DFT results

[DFT-PBE] Gd3GaS6 (space group Pnnm): V/N = 21.7 Å3/atom